α-AuO2F6, at a pressure of 1 GPa; rVV10; lowest Γ-point phonon frequency excluding acoustic modes (imaginary reported as negative): 98.67 cm⁻¹
Ag-Cu-Ni-Sn compound AgCu4NiSn2 (space group Pm, no. 6), (010) in-plane biaxial strain of +2%; WC; average DOS within approximately ±0.2 eV of the Fermi level: 0.399 states/eV per atom; strain energy Es: 5.814 meV per atom; average in-plane normal stress (+ tensile, − compressive): 2.974 GPa
Zn4MnOS4 (space group Cm, no. 8); r2SCAN; m* of holes at 2° from the a-axis: 1.6 m0; hole mass along the b-axis: 2.2 m0; hole effective mass at 2° from the c* axis: 5.7 m0
Mg4SSe3 (space group Pm-3m, no. 221), uniaxial [001] strain of -1.5%; DD-r2SCANH; calculated lowest direct band-gap energy E_dir: 3.387 eV
Pm-3m TbZn(111) on I-42d SiO2(101); r2SCAN+rVV10; shortest interfacial contact distance: 2.12 angstrom
Hf4N5 (space group I4/m), interstitial Ni; r2SCAN; binding energy of a single interstitial Ni atom: -0.84 eV; ΔV on adding one Ni atom: 2.6 Å3; Ni-induced change in net cell magnetic moment (one atom added): 0.00 μB
Y-Zn-Al compound Y2Zn12Al5 (space group R-3m, no. 166); r2SCAN; elastic stiffness C11: 137 GPa; elastic stiffness C12: 61.0 GPa; elastic stiffness C13: 66.1 GPa; elastic stiffness C33: 146 GPa; elastic stiffness C44: 35.8 GPa; elastic stiffness C14: 3.0 GPa
CdNbO3F (space group P21/m, no. 11); r2SCAN; formation energy relative to the convex hull: 17 meV per atom; atomisation energy per atom: 5.38 eV atom⁻¹; theoretical density: 5.47 g/cm³
Mg2ScS3 (space group P-3m1); r2SCAN; real part of the dielectric function at 633 nm: 3.2; imaginary relative permittivity (2nk) at 633 nm: 1.0
La2SbP (space group P4/mmm, no. 123); r2SCAN+rVV10; solar absorptance of an opaque sample: 64 %; daylight transmission at 10 nm thickness: 45 %; spectral width of the hyperbolic regime: 0.00 eV; mean imaginary dielectric constant ε₂ due to interband transitions at wavelengths of 800 to 2500 nm: 10
YCo2GeN (space group Cmcm, no. 63); r2SCAN; magnetization M: 0.00 μB/atom
K2VBr2Cl4 (space group I4/m, no. 87); r2SCAN+U+rVV10; V–Cl nearest-neighbor distance: 2.30 angstrom; V–Br nearest-neighbor distance: 2.52 angstrom; K–Cl nearest-neighbor distance: 3.26 angstrom